Formula & Space group & Method & Result \\
\hline
Ti3Al3C5 & P63/mmc & r2SCAN & cell volume 234.2 Å³; number of atoms in the cell 22; volume per atom 10.65 Å³ \\
L12 TaIr3 & Pm-3m & r2SCAN+rVV10 & cell volume 59.27 Å³; number of formula units Z 1 \\